DFT results

r2SCAN meta-GGA predicts that a random alloy of CaSn0.5Rh0.5O3 in Pnma has an E_form of -2.17 eV/atom.